HSE06 + spin-orbit coupling predicts that holes in 4H-aluminium nitride (P6_3mc) has a S (900 K, doping 1e+18 cm⁻³) of 808 μV/K, a S (900 K, doping 1e+19 cm⁻³) of 610 μV/K, a S (900 K, doping 1e+20 cm⁻³) of 414 μV/K and a S (900 K, doping 1e+21 cm⁻³) of 232 μV/K.

HSE06 + spin-orbit coupling predicts that negative charge carriers (e⁻) in Zn(dca)2 (Pnma) has a S (900 K, doping 1e+18 cm⁻³) of -764 μV/K, a S (900 K, doping 1e+19 cm⁻³) of -565 μV/K, a S (900 K, doping 1e+20 cm⁻³) of -368 μV/K and a S (900 K, doping 1e+21 cm⁻³) of -177 μV/K.

HSE06 + spin-orbit coupling predicts that negative charge carriers (e⁻) in AuAsS (Pca2_1) has a S (900 K, doping 1e+18 cm⁻³) of -347 μV/K, a S (900 K, doping 1e+19 cm⁻³) of -411 μV/K, a S (900 K, doping 1e+20 cm⁻³) of -233 μV/K and a S (900 K, doping 1e+21 cm⁻³) of -98 μV/K.

r²SCAN + spin-orbit coupling gives negative charge carriers (e⁻) in Pt2In2O7 (Fd-3m) a S (900 K, doping 1e+18 cm⁻³) of -869 μV/K, a S (900 K, doping 1e+19 cm⁻³) of -671 μV/K, a S (900 K, doping 1e+20 cm⁻³) of -473 μV/K and a S (900 K, doping 1e+21 cm⁻³) of -278 μV/K.

HSE06 + spin-orbit coupling gives negative charge carriers (e⁻) in TlZrF5 (P2_1/c) a S (900 K, doping 1e+18 cm⁻³) of -730 μV/K, a S (900 K, doping 1e+19 cm⁻³) of -531 μV/K, a S (900 K, doping 1e+20 cm⁻³) of -334 μV/K and a S (900 K, doping 1e+21 cm⁻³) of -144 μV/K.

r²SCAN + spin-orbit coupling gives holes in copper zinc tin sulfide (P-42c) (remark: The undoped crystal's own electrons and holes change the coefficient by 10 μV/K or more up to 10¹⁸ per cm³ at 600 K and up to 10¹⁹ at 900 K, and the second set's often at heavier doping and lower temperature too. Those values, of which some even have their sign reversed, hang on the gap, and on giving electrons and holes the same relaxation time. r2SCAN usually makes a gap too narrow. HSE06 gives these bands a gap of 1.28 eV) a S (900 K, doping 1e+18 cm⁻³) of -137 μV/K, a S (900 K, doping 1e+19 cm⁻³) of 235 μV/K, a S (900 K, doping 1e+20 cm⁻³) of 344 μV/K and a S (900 K, doping 1e+21 cm⁻³) of 164 μV/K.

r²SCAN + spin-orbit coupling gives holes in Pd5ZnSe (P4/mmm) (remark: The undoped crystal's own electrons and holes change the coefficient by 10 μV/K or more up to 10²¹ per cm³ at 300 K, up to 10²¹ at 600 K and up to 10²¹ at 900 K, and the second set's often at heavier doping and lower temperature too. Those values hang on the overlap, and on giving electrons and holes the same relaxation time. r2SCAN can close a real gap. HSE06 gives these bands no gap) a S (900 K, doping 1e+18 cm⁻³) of 36 μV/K, a S (900 K, doping 1e+19 cm⁻³) of 36 μV/K, a S (900 K, doping 1e+20 cm⁻³) of 36 μV/K and a S (900 K, doping 1e+21 cm⁻³) of 35 μV/K.

r²SCAN + spin-orbit coupling predicts that holes in δ′-NbN (P63/mmc) (remark: The undoped crystal's own electrons and holes change the coefficient by 10 μV/K or more up to 10²¹ per cm³ at 300 K, up to 10²¹ at 600 K and up to 10²¹ at 900 K, and the second set's often at heavier doping and lower temperature too. Those values hang on the overlap, and on giving electrons and holes the same relaxation time. r2SCAN can close a real gap. HSE06 gives these bands no gap) has a S (900 K, doping 1e+18 cm⁻³) of 17 μV/K, a S (900 K, doping 1e+19 cm⁻³) of 17 μV/K, a S (900 K, doping 1e+20 cm⁻³) of 18 μV/K and a S (900 K, doping 1e+21 cm⁻³) of 20 μV/K.

HSE06 + spin-orbit coupling predicts that holes in SrGaPO (P63mc) has a S (900 K, doping 1e+18 cm⁻³) of 676 μV/K, a S (900 K, doping 1e+19 cm⁻³) of 478 μV/K, a S (900 K, doping 1e+20 cm⁻³) of 285 μV/K and a S (900 K, doping 1e+21 cm⁻³) of 108 μV/K.

HSE06 + spin-orbit coupling gives holes in potassium lutetium sulfide (R-3m) a S (900 K, doping 1e+18 cm⁻³) of 681 μV/K, a S (900 K, doping 1e+19 cm⁻³) of 483 μV/K, a S (900 K, doping 1e+20 cm⁻³) of 291 μV/K and a S (900 K, doping 1e+21 cm⁻³) of 129 μV/K.

HSE06 + spin-orbit coupling gives holes in Ba3InB9O18 (P6_3/m) a S (900 K, doping 1e+18 cm⁻³) of 791 μV/K, a S (900 K, doping 1e+19 cm⁻³) of 593 μV/K, a S (900 K, doping 1e+20 cm⁻³) of 395 μV/K and a S (900 K, doping 1e+21 cm⁻³) of 197 μV/K.

r²SCAN + spin-orbit coupling gives holes in BaLa2O4 (Cmcm) a S (900 K, doping 1e+18 cm⁻³) of 818 μV/K, a S (900 K, doping 1e+19 cm⁻³) of 619 μV/K, a S (900 K, doping 1e+20 cm⁻³) of 421 μV/K and a S (900 K, doping 1e+21 cm⁻³) of 222 μV/K.

r²SCAN + spin-orbit coupling predicts that holes in HgSbAs (R3m) (remark: The undoped crystal's own electrons and holes change the coefficient by 10 μV/K or more up to 10²¹ per cm³ at 300 K, up to 10²¹ at 600 K and up to 10²¹ at 900 K, and the second set's often at heavier doping and lower temperature too. Those values, of which some even have their sign reversed, hang on the overlap, and on giving electrons and holes the same relaxation time. r2SCAN can close a real gap. HSE06 gives these bands no gap) has a S (900 K, doping 1e+18 cm⁻³) of -48 μV/K, a S (900 K, doping 1e+19 cm⁻³) of -48 μV/K, a S (900 K, doping 1e+20 cm⁻³) of -46 μV/K and a S (900 K, doping 1e+21 cm⁻³) of -9 μV/K.

r²SCAN + spin-orbit coupling predicts that holes in Na2TiO3 (C2/c) has a S (900 K, doping 1e+18 cm⁻³) of 860 μV/K, a S (900 K, doping 1e+19 cm⁻³) of 662 μV/K, a S (900 K, doping 1e+20 cm⁻³) of 464 μV/K and a S (900 K, doping 1e+21 cm⁻³) of 270 μV/K.

r²SCAN + spin-orbit coupling predicts that holes in KBiO2 (C2/c) has a S (900 K, doping 1e+18 cm⁻³) of 749 μV/K, a S (900 K, doping 1e+19 cm⁻³) of 550 μV/K, a S (900 K, doping 1e+20 cm⁻³) of 354 μV/K and a S (900 K, doping 1e+21 cm⁻³) of 167 μV/K.

r²SCAN + spin-orbit coupling predicts that negative charge carriers (e⁻) in elpasolite dipotassium sodium aluminum hexafluoride has a S (900 K, doping 1e+18 cm⁻³) of -556 μV/K, a S (900 K, doping 1e+19 cm⁻³) of -360 μV/K and a S (900 K, doping 1e+20 cm⁻³) of -174 μV/K.